DFT results

Calculations on CeCoGe3 in I4mm, No. 107 with DFT-r2SCAN yield a L* value of 80, a CIELAB a* of -3, a b* value of 5 and a colour coordinate C* (CIELAB) of 6.